DFT results

With r2SCAN+rVV10, we obtain for P63/mmc V2GaC(0001) covered by P21/c molybdenum dioxide (100) an ideal work of separation (W_sep) of 3.56 J/m², a minimum distance across the interface d_min of 2.08 Å and a work function of MoO2 minus that of V2GaC of -0.48 eV. With r2SCAN+rVV10, we obtain for R3m indium monoselenide (0001) covered by Fd-3m LaNi2(110), coincidence cell 2 (remark: this method failed a lab check: work of separation) an ideal work of separation (W_sep) of 1.37 J/m². With r2SCAN+rVV10, we obtain for Pm-3m NbRh3(110) on P31c Si3N4(10-10) (remark: this method failed a lab check: work of separation) an ideal work of separation (W_sep) of 3.45 J/m². Calculations on the interface between copper(111) and nickel germanide (011) (MnP type) with r2SCAN+rVV10 yield a separation work of 2.55 J/m², a work of adhesion Wad (at most 2γ_metal) of 2.55 J/m², a contact angle of 68 degrees and an interfacial spacing d of 1.74 Å. With r2SCAN+rVV10, we obtain for Pm-3m Ti3AlN(111) on I4/mmm In(101) an ideal work of separation (W_sep) of 2.47 J/m², a minimum distance across the interface d_min of 2.65 Å and a work function of Ti3AlN minus that of In of 0.651 eV. Calculations on Pbcn dimolybdenum carbide (010) covered by P63/mmc magnesium(0001), coincidence cell 2 with r2SCAN+rVV10 yield an ideal work of separation (W_sep) of 2.93 J/m², a minimum distance across the interface d_min of 2.19 Å and a work function of Mg minus that of Mo2C of -0.382 eV. Calculations on Cd(0001) on ReB2(10−10) (rhenium diboride structure) with r2SCAN+rVV10 yield a separation work of 2.46 J/m², a contact angle of 0 degrees and an interfacial spacing d of 2.22 Å. With r2SCAN+rVV10, we obtain for I4/mmm xenon difluoride (101) covered by P-3m1 hafnium diselenide (0001) an ideal work of separation (W_sep) of 0.21 J/m², a minimum distance across the interface d_min of 3.06 Å and a dipole potential step across the interface of -0.03 eV. With r2SCAN+rVV10, we obtain for Im-3m K(100) on Fm-3m ZrN(100) an ideal work of separation (W_sep) of 0.339 J/m², a minimum distance across the interface d_min of 3.13 Å and a work function of K minus that of ZrN of 0.131 eV. Calculations on R-3c alumina(01-12) covered by P-3m1 calcium magnesium nitride (10-11), coincidence cell 2 with r2SCAN+rVV10 yield an ideal work of separation (W_sep) of 1.60 J/m², a minimum distance across the interface d_min of 1.91 Å and a dipole potential step across the interface of -1.51 eV. With r2SCAN+rVV10, we obtain for C2/c Ba2ZnO3(010) covered by P63/mmc chromium aluminum carbide (10-10) (remark: this method failed a lab check: work of separation) an ideal work of separation (W_sep) of 1.30 J/m². With r2SCAN+rVV10, we obtain for R-3c gallium oxide (0001) covered by I4/mcm copper dialuminide (110) (remark: this method failed a lab check: work of separation) an ideal work of separation (W_sep) of 2.23 J/m².